With PW91, we obtain for monoclinic Cd3MgS2Se2 (#8) a volume of the conventional unit cell (16 atoms) of 435.7 Å³. Calculations on Sr3Co4Ge4 (I-43m) with r²SCAN yield a volume of the conventional unit cell (Z = 2) of 421.3 Å³ and a volume per atom of 19.15 Å³. Calculations on rhombohedral NbGa2S2 (#160) with LDA yield a cell volume V (hexagonal axes) of 276.1 Å³ and a number of formula units Z of 3. With CHGNet 0.3.0 (machine-learned potential), we obtain for wurtzite AlAs (P63mc) a unit cell volume (4 atoms) of 94.24 Å³. With r²SCAN, we obtain for orthorhombic AgFr3F4 (#71) a cell volume (16 atoms) of 414.1 Å³. Calculations on tetragonal CaBaAsF (#129) with HSE06 yield a cell volume (8 atoms) of 215.7 Å³. Calculations on monoclinic Ta2Sr4O9 (#14) with r²SCAN yield a unit cell volume (Z = 4) of 861.0 Å³ and a volume per atom of 14.35 Å³. With PET-MAD-S 1.6 (machine-learned potential), we obtain for hexagonal Hf2S (#194) a conventional cell volume of 116.6 Å³ and a number of atoms in the cell of 6. With r²SCAN, we obtain for monoclinic RuNdSi2 (#11) a cell volume of 147.8 Å³, a number of atoms in the cell of 8 and a volume per atom of 18.48 Å³. With r²SCAN, we obtain for cubic GaAs a cell volume of 181.7 Å³ and a number of atoms in the cell of 8. With r²SCAN, we obtain for rhombohedral NaPF6 (#148) a unit cell volume (hexagonal axes, 24 atoms) of 272.2 Å³ and a volume per atom of 11.34 Å³. With r²SCAN, we obtain for orthorhombic Ti16O31 (#44) a unit-cell volume of 1092 Å³ and a number of formula units Z of 2. With r²SCAN, we obtain for PtCdIn (P4/nmm) a volume of the unit cell (6 atoms) of 131.1 Å³. With GGA-PBEsol, we obtain for Rb3CoH6 (Fm-3m) a volume of the unit cell of 596.6 Å³, a number of formula units Z of 4 and a volume per atom of 14.91 Å³. With GGA-PBEsol, we obtain for hexagonal InNb4C2P (#187) a volume of the conventional unit cell of 115.6 Å³ and a number of atoms in the cell of 8. Calculations on orthorhombic KHClF (#46) with r²SCAN yield a conventional cell volume of 310.2 Å³ and a number of formula units Z of 4. With r²SCAN, we obtain for monoclinic SnGe7P16 (#6) a unit-cell volume (24 atoms) of 554.2 Å³. Calculations on triclinic SnSr2Ba2S5 (#1) with PET-OMat-S (machine-learned potential) yield a volume of the unit cell (10 atoms) of 301.4 Å³. With GGA-PBEsol, we obtain for Na2SnZrSe4 (P2/m) a unit cell volume of 194.1 Å³, a number of atoms in the cell of 8 and a volume per atom of 24.26 Å³. Calculations on Hg2PdF6 (P42/mnm) with r²SCAN yield a unit cell volume (18 atoms) of 283.9 Å³. Calculations on tetragonal Sn4AgIr3Ba2 (#115) with r²SCAN yield a unit cell volume (10 atoms) of 240.6 Å³. Calculations on cubic AlAuMg (#216) with BEEF-vdW yield a unit cell volume (Z = 4) of 247.7 Å³. With r²SCAN, we obtain for rhombohedral Nb2BAs (#160) a cell volume V (hexagonal axes, Z = 3) of 178.3 Å³. Calculations on orthorhombic SnZn5Sc6 (#65) with r2SCAN+rVV10 yield a cell volume (Z = 2) of 454.2 Å³.